Ti$_{2}$Co$_{6}$B [Fm-3m] | r2SCAN (remark: metallic, and in good metals electrons carry most of the heat) | Pugh's ductility index (B/G): 2.14 | speed of sound (longitudinal): 6.87 km/s | transverse sound velocity: 3.68 km/s | average acoustic velocity: 4.11 km/s | Debye temp.: 555 K | minimum lattice thermal conductivity: 1.6 W/(m·K)
B$_{2}$PAs [Cm], neutral missing As atom, +1.2% biaxial strain in the (10-10) plane (cubic {211}), 36-atom supercell | LDA | total spin moment per cell: 0.943 μ_B | maximum local spin moment: 0.303 μ_B
Cs$_{2}$RbNpO$_{5}$ [Immm] | HSE06 | calculated minimum vertical gap between the valence and conduction bands: 3.06 eV | calculated E$_{gap}$ with SO coupling: 2.51 eV | calculated min. direct gap (incl. SOC): 2.65 eV
LiAlSe2 [I-42d] | r2SCAN | shear modulus of elasticity: 20 GPa | Young's modulus (Y): 51 GPa
HfZrPd4Al2 [P-6m2] | r2SCAN | compression modulus: 162 GPa
YCuSeS [P3m1] | HSE06 | lattice thermal conductivity along the most conductive direction at 300 K from the Boltzmann transport equation with HSE06: 3.14 W/(m·K)
Sc$_{2}$Mg$_{2}$Co(001) slab [I4/mmm] | r2SCAN | r²SCAN adsorption energy of H: -0.05 eV | r2SCAN E$_{ad}$(CH$_{3}$): 0.73 eV | difference in adsorption energy (H minus CH$_{3}$) at the r2SCAN level: -0.78 eV
BiInTeS$_{2}$ [P2$_{1}$/m], missing In atom | DD-RSH-CAM (remark: further charges may be stable) | charge-state transition level (3+/1+) referenced to the VBM: 0.48 eV | charge-state transition level (3+/1+) under the CBM: 1.15 eV | charge-state transition level (1+/1−) referenced to the VBM: 0.82 eV | charge-state transition level (1+/1−) under the CBM: 0.81 eV | charge-state transition level (1−/3−) referenced to the VBM: 1.18 eV | charge-state transition level (1−/3−) under the CBM: 0.46 eV
BaMgPd [P4/nmm] | r2SCAN | interband ε$_{2}$ at 0.5 eV: 55 | interband ε$_{2}$ at 0.75 eV: 40 | interband ε$_{2}$ at 1 eV: 37 | interband ε$_{2}$ at 1.25 eV: 28 | interband ε$_{2}$ at 1.5 eV: 19 | interband ε$_{2}$ at 2 eV: 10
Mn5Rh6Sb [Immm] | r2SCAN with spin–orbit coupling | μ$_{orb}$ of Sb (spins ∥ b): 0.003 μ_B | orbital moment μ$_{L}$ of Sb for spins parallel to the c axis: 0.002 μ_B
Tm(SeO3)Cl [Pnma] | r2SCAN | zz component of the Se electric-field-gradient tensor in its principal axis system: -36.0 ×10²¹ V/m² | (V$_{xx}$ − V$_{yy}$)/V$_{zz}$ at the Se site: 0.17 | zz component of the Cl electric-field-gradient tensor in its principal axis system: 5.74 ×10²¹ V/m² | (V$_{xx}$ − V$_{yy}$)/V$_{zz}$ at the Cl site: 0.30 | size of the Cl NMR quadrupolar coupling C$_{Q}$: 11.3 MHz | highest zero-field quadrupole resonance frequency of the Cl nuclei: 5.76 MHz
CuSbTe [Pnma] | r2SCAN+rVV10 | 11 component of the elastic stiffness tensor in Voigt notation: 95.6 GPa | 12 component of the elastic stiffness tensor in Voigt notation: 29.0 GPa | 13 component of the elastic stiffness tensor in Voigt notation: 42.0 GPa | 22 component of the elastic stiffness tensor in Voigt notation: 89.2 GPa | 23 component of the elastic stiffness tensor in Voigt notation: 46.3 GPa | 33 component of the elastic stiffness tensor in Voigt notation: 74.2 GPa
Sr$_{3}$ErRhO$_{6}$ [R-3c] | r2SCAN | electron occupation of the 5d subshell per erbium atom: 1.3 | normalized first moment of the occupied Er 5d projected density of states about the VBM: -3.44 eV | electron occupation of the 4d subshell per rhodium atom: 7.3 | normalized first moment of the occupied Rh 4d projected density of states about the VBM: -2.37 eV | electron occupation of the 2p subshell per oxygen atom: 5.1 | normalized first moment of the occupied O 2p projected density of states about the VBM: -2.95 eV
LaIn$_{2}$Sb$_{2}$ [Cmcm] | r2SCAN+rVV10 | R at λ = 450 nm: 61 % | R at λ = 550 nm: 60 % | R at λ = 633 nm: 61 % | R at λ = 650 nm: 61 %
C$_{2}$H$_{4}$N$_{2}$Te$_{2}$ [P2$_{1}$/c] | HSE06+D3(BJ) | CBM effective mass: 1.01 m_0
KLi$_{2}$LaCl$_{6}$ [R3] | r2SCAN+rVV10 | ab-plane hole mass: 9.3 m_0 | m$_{h}$* along c: 3.3 m_0
NiV$_{2}$O$_{6}$ [C2/m], at 300 kelvin | r2SCAN+U | 100 × F$_{cubic}$/F$_{harmonic}$ at classical thermal displacements: 15 | four-phonon share of heat-carrying phonon scattering in per cent: 9 | percentage of lattice thermal conductivity from wave-like tunnelling: 9
Co$_{4}$CuAgAl$_{4}$ [Pm] | PBEsol+SOC | magnetic moment: 0.3 μB per atom
SrIrGa [P4/nmm] | r2SCAN | interband ε$_{2}$ at 0.5 eV: 2.2 | interband ε$_{2}$ at 0.75 eV: 13 | interband ε$_{2}$ at 1 eV: 56 | interband ε$_{2}$ at 1.25 eV: 42 | interband ε$_{2}$ at 1.5 eV: 25 | interband ε$_{2}$ at 2 eV: 16
ZnVO$_{3}$ [P-1] | r2SCAN+U shifted to the HSE06 gap | long-wavelength index of refraction: 2.24 | ion-clamped dielectric constant: 5.04 | 589 nm refractive index: 2.35 | Δn(λ → ∞): 0.292 | birefringence at a wavelength of 589 nm: 0.340 | Abbe no.: 13
ordered Hf$_{0.5}$Zr$_{0.5}$O$_{2}$ [Pc], O-site F complexed with a missing Zr atom, ordered alloy phase | HSE06 (remark: the host may rearrange around F_O–v_Zr(0); F_O–v_Zr can rearrange into a lower defect) | total magnetisation (charge state 0): 1 μ_B
La2TeS [R-3m] | r2SCAN+rVV10 | hyperbolic spectral bandwidth Δ(ħω): 0.19 eV | avg. Im ε$_{inter}$ for λ from 800 to 2500 nm: 33
PbVO$_{3}$Cl(100) slab [Pnma], terminated by Pb over O, from the bulk band edges | r2SCAN+rVV10 | E$_{vac}$ − E$_{VBM}$: 6.5 eV
Sc$_{3}$Ru$_{2}$Ir [P-3m1] | r2SCAN | volume-normalised absorption cross-section of a small spherical particle in water over 400–700 nm: 15 μm²/μm³ | volume-normalised absorption cross-section of a small spherical particle in water over 700–1350 nm: 10 μm²/μm³
Zr$_{2}$V$_{3}$Ge$_{4}$ [P2$_{1}$/c] | r2SCAN | Zr-4d N(E$_{F}$) per eV per Zr atom: 0.41 | V-3d N(E$_{F}$) per eV per V atom: 1.03 | Ge-4s N(E$_{F}$) per eV per Ge atom: 0.005 | Ge-4p N(E$_{F}$) per eV per Ge atom: 0.077
HfIrPtNi [Pmmm] | HSE06 | calculated band-gap energy: 0.0 eV
Cs$_{2}$AgSbCl$_{6}$ double perovskite [Fm-3m] | r2SCAN+rVV10 | root-mean-square displacement of Cs along one axis at 0 K: 0.055 Å | root-mean-square displacement of Ag along one axis at 0 K: 0.047 Å | root-mean-square displacement of Sb along one axis at 0 K: 0.040 Å | root-mean-square displacement of Cl along one axis at 0 K: 0.074 Å
NaBiFeNbO$_{6}$ [R3] | r2SCAN+U (remark: without LO-TO splitting) | highest optical phonon frequency at Γ: 809 cm^-1
Y6CrO12 [R-3] | r2SCAN | average Y Bader charge: 2.23 e | average Cr Bader charge: 2.32 e | average O Bader charge: -1.31 e
ScRhO$_{3}$(010) slab [P2$_{1}$/c], terminated by a half layer of O over O and 2 Rh and, on the other side, terminated by a half layer of O over Sc$_{2}$O$_{2}$ | r2SCAN | averaged surface energy E$_{surf}$: 2.00 J/m² | mean tensile surface stress τ (in-plane average): 2.0 N/m
perovskite KMgF$_{3}$ [Pm-3m] | HSE06+D3 (remark: the highest of several) | long-wavelength LO phonon frequency ω$_{LO}$: 576 cm^-1
Ag3Sn [I4/mmm] | PBEsol with spin–orbit coupling | phonon energy ħω below which 50% of the resistivity ρ(77 K) arises: 9.1 meV